First-principles data

compound  symmetry  system  method  remark  result
foordite Nb2SnO6  -  -  MS2  -  formation energy from the elements -2.44 eV per atom
VMn3O6  Cmc21, #36  -  r2SCAN+U  -  Mn 3d orbital occupancy per atom 5.1; centre of gravity of the occupied Mn 3d states with respect to the top of the valence band -2.88 eV; V 3d orbital occupancy per atom 3.0; centre of gravity of the occupied V 3d states with respect to the top of the valence band -4.66 eV; O 2p orbital occupancy per atom 5.0; centre of gravity of the occupied O 2p states with respect to the top of the valence band -3.78 eV
Ni5VGe3  P63/mcm, #193  -  r2SCAN  -  calculated band gap 0.00 eV
CaSr4Te5  I4/mmm, #139  -  r2SCAN+rVV10  -  electron effective mass 0.36 m0
Zn7Zr  Fm-3m, #225  -  r2SCAN  -  calculated density 7.166 g/cm^3; mean nearest-neighbour (NN) spacing 2.822 angstrom; cell parameter a 7.983 angstrom; mean Zn-site bond distance (CN = 12) 2.822 angstrom
Cl3F  Cmc21, #36  -  PBEsol+D3  -  lowest optical phonon frequency at Γ (imaginary shown as negative) -29.41 cm-1
In2Al2AsSb3  P1  neutral As-on-Sb antisite (next to 3 Al and 1 In), 32-atom cell  HSE06  -  average outward breathing displacement of the defect's nearest neighbours -0.143 angstrom; max. displacement of host atoms 0.154 angstrom
H3SBr  R3m, #160  -  HSE06+D3  -  volume 15.8 A^3/atom
CuPdSbO  P4/nmm, #129  -  MACE-MPA-0 (machine-learned potential)  -  bulk elastic modulus 60 GPa
Np4CaO12  C2/m, #12  -  r2SCAN shifted to the HSE06 gap  -  index of refraction at 589 nm along a principal axis tilted 56° from a 2.18; index of refraction along b at a wavelength of 589 nm 2.27; n at 589 nm along the indicatrix axis 13° from the crystallographic c axis 2.37
Zr6TiC7  R-3m  neutral Zr vacancy (site 1 of 3), 42-atom cell, from the pure elements  SG4  doubtful: it includes the strain energy of another functional's geometry  defect formation enthalpy ΔHf 9.77 eV
a-Zr33.33O66.67  -  S_Zr defect, mean over sites  r2SCAN  the same calculation in HSE06 failed its lab check; a learned potential made the glass  (2+/+) double donor level above the valence band 2.98 eV; (+/0) donor level above the valence band 0.53 eV; (0/-) acceptor level above the valence band 3.05 eV; (2+/0) transition level above the valence band 1.75 eV
CrTiP3O12  P1, #1  -  r2SCAN+U  -  volume 12.8 A^3/atom
Ga3LaSrO7  Cmm2, #35  free holes  r2SCAN + spin-orbit coupling  -  Seebeck coefficient S at T = 900 K and doping concentration 1e+18 cm⁻³ 798 μV K⁻¹; Seebeck coefficient S at T = 900 K and doping concentration 1e+19 cm⁻³ 600 μV K⁻¹; Seebeck coefficient S at T = 900 K and doping concentration 1e+20 cm⁻³ 402 μV K⁻¹; Seebeck coefficient S at T = 900 K and doping concentration 1e+21 cm⁻³ 209 μV K⁻¹
V2Ti3Si4  P21/c  -  r2SCAN  -  volume 14.4 A^3/atom
Sn2AuPd  P-3m1, #164  -  r2SCAN  -  rigidity modulus 29.4 GPa; Young's modulus 80.5 GPa; Poisson ratio 0.37; calculated density 10.5 g/cm^3; bulk modulus B 103 GPa; universal elastic anisotropy (AU) 1.6